Calculated properties

- C10H10AuClN2S2 (C2/c): r²SCAN+rVV10 electron effective mass along an axis tilted 17 degrees from [10−1] 3.2 mₑ, electron eff. mass (20° off the (100) normal) 4.0 mₑ, electron effective mass along b 5.0 mₑ